r²SCAN run on tetragonal TaMnRu₂ (space group P4/mmm, no. 123) finished: mean Bader effective charge Q_B of Ta = 1.35 e, mean Bader effective charge Q_B of Mn = 0.69 e, mean Bader effective charge Q_B of Ru = -1.02 e